Computed values

Within r2SCAN+rVV10, Ba6N2Te3 (space group R-3c) is found to have a heat of formation of -1.52 eV/atom.

Within r2SCAN+U, hexagonal FeO (space group P6̄2m) is found to have a heat of formation of -1.33 eV/atom. In experiments on FeO (Fm-3m), the formation enthalpy is -272 kJ/mol.

Within r2SCAN+U, rhombohedral MgNi₂TeO₆ (space group R3) is found to have a heat of formation of -1.66 eV/atom.

Within HSE06, SrHgBi (space group P63mc) is found to have a heat of formation of -0.60 eV/atom.